Simulation summary

Compound	Symmetry	Method	Result
SnGeSi₂O₈	P1, triclinic	r2SCAN meta-GGA	volume of the conventional unit cell 187.4 Å³; number of formula units Z 1
potassium hexachloroniobate(V)	C2/c, monoclinic	r²SCAN+rVV10	unit-cell volume 827.2 Å³; number of formula units Z 4